Calculated properties

Calculations on TlSrMoF₆ (P-31c, trigonal) with r2SCAN+U yield a first-neighbor distance r(Mo–F) of 2.07 Å, a first-neighbor distance r(Sr–F) of 2.43 Å and a first-neighbor distance r(Tl–F) of 2.77 Å.
With r²SCAN, we obtain for Ca₃Pt₆SiB₂ (R-3m, rhombohedral) a CIE L* of 77, a CIELAB a* (+ red, − green) of 5, a b* of 6 and a C*ab of 8.